Calculated properties

[MACE-MPA-0 (machine-learned potential)] WVSn2S8 in C2/m: volume of the conventional unit cell (24 atoms) = 526.9 Å³
[PET-OMAD-S (machine-learned potential)] Sr₂BN₂Cl in R-3m, rhombohedral: volume of the conventional unit cell (hexagonal axes) = 363.0 Å³, number of atoms in the cell = 18
[GGA-PBEsol] Ta₅N₆ in P6₃/mcm, hexagonal: volume of the conventional unit cell = 239.8 Å³, number of formula units Z = 2
[SG4] Y₄SeS₂ in R-3m, rhombohedral: volume of the conventional unit cell (hexagonal axes) = 486.9 Å³, number of atoms in the cell = 21, volume per atom = 23.19 Å³
[r2SCAN+D3] cubic CoSe2 in Pa-3: volume of the conventional unit cell = 199.4 Å³, number of formula units Z = 4
[r2SCAN+U] CrFeTeO₆ in P4₂nm, tetragonal: volume of the conventional unit cell = 191.2 Å³, number of formula units Z = 2
[r2SCAN+U] CaMnO₄Se in Pnma, orthorhombic: volume of the conventional unit cell (Z = 4) = 409.1 Å³
[r²SCAN] Al₃AuTa₂ in P6₃/mmc, hexagonal: volume of the conventional unit cell = 189.1 Å³, number of atoms in the cell = 12
[r²SCAN] Al₄CuSi in R-3m, rhombohedral: volume of the conventional unit cell (hexagonal axes) = 301.5 Å³, number of atoms in the cell = 18, volume per atom = 16.75 Å³
[r²SCAN] Rh₃TaSc₂ in Cmmm, orthorhombic: volume of the conventional unit cell = 197.6 Å³, number of formula units Z = 2
[r²SCAN] AlLiSiGeO₆ in P2, monoclinic: volume of the conventional unit cell (10 atoms) = 138.6 Å³
[r²SCAN] SnAlNa in P4/nmm, tetragonal: volume of the conventional unit cell = 151.5 Å³, number of atoms in the cell = 6
[r2SCAN+rVV10] ordered MoGe₀.₅Si₁.₅ in Amm2, orthorhombic: volume of the conventional unit cell (12 atoms) = 165.0 Å³
[HSE12] Ba2RuAlO6 in Fm-3m (remark: not the ground state): volume of the conventional unit cell = 483.7 Å³, number of formula units Z = 4, volume per atom = 12.09 Å³
[GGA-PBEsol] AlGaTa₆ in Pm-3, cubic: volume of the conventional unit cell = 135.9 Å³, number of formula units Z = 1
[r²SCAN] Li₈Po₃Te in Pm-3m, cubic: volume of the conventional unit cell = 295.2 Å³, number of atoms in the cell = 12